Simulation summary

With r2SCAN, we obtain for Sr₂(O₂)F₂ (C2/m) (at T = 300 K) a lattice thermal conductivity (a) of 5.4 W/(m K), a lattice thermal conductivity (b) of 4.8 W/(m K) and a lattice thermal conductivity (c) of 5.6 W/(m K).
Calculations on matlockite-type neodymium oxide chloride (at T = 300 K) with r2SCAN yield a lattice thermal conductivity (a) of 7.8 W/(m K), a lattice thermal conductivity (b) of 7.8 W/(m K) and a lattice thermal conductivity (c) of 2.1 W/(m K).
Calculations on MgFeSn2O6 (P1) (at 300 K) with r2SCAN+U yield a lattice thermal conductivity of 9.0 W/(m K), an isotopically pure lattice thermal conductivity of 9.1 W/(m K), a lattice thermal conductivity in 100 nm grains of 5.0 W/(m K), a lattice thermal diffusivity of 3.3 mm²/s, an isochoric heat capacity of 2.76 MJ/(m³ K) and a heat capacity weighted anharmonic linewidth percent of frequency of 1.6.
Calculations on AuGaO₂ (R3̄m) (at T = 600 K) with r2SCAN yield a lattice thermal conductivity (a) of 8.7 W/(m K), a lattice thermal conductivity (b) of 8.7 W/(m K) and a lattice thermal conductivity (c) of 12 W/(m K).
With r2SCAN+rVV10, we obtain for In2AlSb3 (I-4m2) (at 300 K) a lattice thermal conductivity (a) of 14 W/(m K), a lattice thermal conductivity (b) of 14 W/(m K) and a lattice thermal conductivity (c) of 7.7 W/(m K).
Calculations on LaGaTeO₆ (P3̄1c) (at T = 300 K) with r2SCAN yield a lattice thermal conductivity of 7.0 W/(m K), an isotopically pure lattice thermal conductivity of 7.0 W/(m K), a lattice thermal conductivity in 100 nm grains of 5.0 W/(m K), a lattice thermal diffusivity of 3.0 mm²/s, an isochoric heat capacity of 2.32 MJ/(m³ K) and a heat capacity weighted anharmonic linewidth percent of frequency of 1.5.
With r2SCAN, we obtain for TaPtAl (F4̄3m) (at T = 600 K) a lattice thermal conductivity of 26 W/(m K), an isotopically pure lattice thermal conductivity of 26 W/(m K), a lattice thermal conductivity in 100 nm grains of 14 W/(m K), a lattice thermal diffusivity of 12 mm²/s, an isochoric heat capacity of 2.21 MJ/(m³ K) and a heat capacity weighted anharmonic linewidth percent of frequency of 0.48.
Calculations on MgMn₃Te₄ (P4̄m2) (at T = 300 K) with r2SCAN+rVV10 yield a lattice thermal conductivity (a) of 7.7 W/(m K), a lattice thermal conductivity (b) of 7.7 W/(m K) and a lattice thermal conductivity (c) of 8.6 W/(m K).